Simulation summary

According to r2SCAN, Hf3Pt4Bi4 (I-42m) has an in-plane (ab) electron effective mass of 0.19 m_0 and a m$_e$* along c of 0.44 m_0.

According to r2SCAN+rVV10, Y7SbSe5 (Cmcm) has a n(Y 4d) per atom summed over filled states of 2.2, a n(Sb 5s) per atom summed over filled states of 1.5, an occupied Sb 5s band center relative to the Fermi level of -9.95 eV, a n(Sb 5p) per atom summed over filled states of 3.8, an occupied Sb 5p band center relative to the Fermi level of -3.19 eV and a n(Se 4p) per atom summed over filled states of 4.6.

At the r2SCAN level, a (10$\bar{1}$1) slab of Nb$_2$Ru$_3$Ge$_2$ (R3m) (Nb termination above Ru, Ge, Ru, Nb and Ru) shows a work function of 3.29 eV.

At the r2SCAN+rVV10 level, CaRh$_4$Bi$_{12}$ (Im$\bar{3}$) shows a ratio of absorption cross-section to particle volume for a small sphere suspended in water at wavelengths of 400 to 700 nm of 12 μm²/μm³ and a ratio of absorption cross-section to particle volume for a small sphere suspended in water at wavelengths of 700 to 1350 nm of 3.3 μm²/μm³.

According to r2SCAN, ScNi2Ir (P4/mmm) has a Bader volume averaged over Sc sites of 9.0 Å3, a Bader volume averaged over Ni sites of 12.6 Å3 and a Bader volume averaged over Ir sites of 19.4 Å3.

At the r2SCAN+rVV10 level, Bi2Sn2Te5 (P-3m1) shows a B$_0$ of 34 GPa.

At the PBE+D3 level, Bi12GeO20 (I23) shows a total (electronic + ionic) dielectric constant of 33.5. Experimentally, it has a static permittivity of 38.6 (single crystal).

According to r2SCAN, Y4GaAsS2 (No. 10) has a n(Y 4d) per atom summed over filled states of 2.0, a n(Ga 4s) per atom summed over filled states of 1.2, an occupied Ga 4s band center relative to the Fermi level of -5.97 eV, a n(Ga 4p) per atom summed over filled states of 2.4, an occupied Ga 4p band center relative to the Fermi level of -1.08 eV and a n(As 4s) per atom summed over filled states of 1.5.